At the DFT-r2SCAN level, Zr4GaB [No. 124] shows a cell volume V (12 atoms) of 221.4 Å³.